## Hf3Si2 (P4/mbm), dilute Tl solute
r2SCAN meta-GGA results
solution energy of Tl: 1.55 eV
thallium solution energy E_sol at saturation: 1.55 eV
Tl solute misfit volume ΔV: 0.8 Å3
binding energy Eb of the Tl–vacancy pair: 1.23 eV